Calculated properties

TlMnNpS₄ (P2₁/m, no. 11)
functional: r²SCAN
Tl 6s PDOS at EF (states/eV/Tl atom): 0.019
Tl 6p PDOS at EF (states/eV/Tl atom): 0.017
Mn 3d PDOS at EF (states/eV/Mn atom): 0.14
Np 6d PDOS at EF (states/eV/Np atom): 0.038
Np 5f PDOS at EF (states/eV/Np atom): 0.43
S 3p PDOS at EF (states/eV/S atom): 0.11

Sc₆CrSb₂ (P6̄2m, no. 189)
functional: r²SCAN
Sc 3d PDOS at EF (states/eV/Sc atom): 0.34
Cr 3d PDOS at EF (states/eV/Cr atom): 0.11
Sb 5s PDOS at EF (states/eV/Sb atom): 0.003
Sb 5p PDOS at EF (states/eV/Sb atom): 0.027

ordered CoPdAs₀.₅P₀.₅ (P4mm, no. 99)
functional: r²SCAN
Co 3d PDOS at EF (states/eV/Co atom): 0.26
Pd 4d PDOS at EF (states/eV/Pd atom): 0.17
As 4s PDOS at EF (states/eV/As atom): 0.049
As 4p PDOS at EF (states/eV/As atom): 0.16
P 3p PDOS at EF (states/eV/P atom): 0.091

NaCu3Ru4O12 (Im-3)
functional: r2SCAN+U
Cu 3d PDOS at EF (states/eV/Cu atom): 0.029
Ru 4d PDOS at EF (states/eV/Ru atom): 0.85
O 2p PDOS at EF (states/eV/O atom): 0.12